[PET-OMAD-S (machine-learned potential)] B₂AsBi (space group No. 115): entropy at 298.15 K = 89.80 J/(mol K)
[DFT-r2SCAN] HfSeH2 (space group R3m): entropy at 298.15 K = 69.40 J/(mol K)
[DFT-PBEsol] Nb2MoRu (space group P4/mmm): entropy at 298.15 K = 118.96 J/(mol K)
[DFT-PBEsol] δ′-NbN (space group P63/mmc), at 5 GPa: entropy at 298.15 K = 29.92 J/(mol K) [experimental value: NbN (phase not stated) at ambient pressure: standard entropy = 34.5 J/(mol K) (298 K)]